First-principles data

According to OFR2, rocksalt ZrC [Fm-3m, no. 225] has a C33 of 490 GPa, a C44 of 159 GPa and a C66 of 159 GPa. Measurements on ZrC (Fm-3m) find a C44 of 159.3 GPa (rock salt, single crystal).
At the DFT (PBEsol) level, Ca2Ir4ZnGe3 [P-4m2, no. 115] shows a C33 of 211.2 GPa, a C44 of 40.15 GPa, a polycrystalline Poisson's ratio ν (Hill average) of 0.364, a longitudinal sound speed in the polycrystalline material of 4.410 km s⁻¹, a transverse sound velocity vt of the polycrystalline aggregate of 2.041 km s⁻¹ and an elastic-constant Debye temperature TD of 263.1 K.
At the DFT (PBEsol) level, Cd4Ag4Bi3Sb [I4mm, no. 107] shows a C33 of 102.8 GPa, a C44 of 5.46 GPa, a polycrystalline Poisson's ratio ν (Hill average) of 0.431, a longitudinal sound speed in the polycrystalline material of 2.821 km s⁻¹, a transverse sound velocity vt of the polycrystalline aggregate of 0.983 km s⁻¹ and an elastic-constant Debye temperature TD of 116.6 K.
According to rVV10, chalcopyrite CuGaS2 [I-42d] has a C33 of 103 GPa, a C44 of 46.8 GPa and a C66 of 48.1 GPa.
At the DFT (r2SCAN) level, Ba2TlVO6 [R-3] (on the lattice of Ba2TlNbO6) shows a C33 of 179.1 GPa, a C44 of 47.12 GPa, a polycrystalline Poisson's ratio ν (Hill average) of 0.288, a longitudinal sound speed in the polycrystalline material of 4.881 km s⁻¹, a transverse sound velocity vt of the polycrystalline aggregate of 2.662 km s⁻¹ and an elastic-constant Debye temperature TD of 358.7 K.
According to optB88-vdW, chromite (FeCr2O4) has a C33 of 243 GPa, a C44 of 73.6 GPa and a C66 of 73.6 GPa. Experimentally, it has a C44 of 116.7 GPa (chromite, single crystal, 298 K).
According to hybrid DFT (HSE06), CaLiSn [I4/mmm, no. 139] has a C33 of 74.30 GPa, a C44 of 17.59 GPa, a polycrystalline Poisson's ratio ν (Hill average) of 0.237, a longitudinal sound speed in the polycrystalline material of 4.209 km s⁻¹, a transverse sound velocity vt of the polycrystalline aggregate of 2.471 km s⁻¹ and an elastic-constant Debye temperature TD of 274.8 K.
According to DFT (PBEsol), V2Rh3Ir3 [P-6m2, no. 187] has a C33 of 627.6 GPa, a C44 of 147.1 GPa, a polycrystalline Poisson's ratio ν (Hill average) of 0.265, a longitudinal sound speed in the polycrystalline material of 6.060 km s⁻¹, a transverse sound velocity vt of the polycrystalline aggregate of 3.428 km s⁻¹ and an elastic-constant Debye temperature TD of 477.6 K.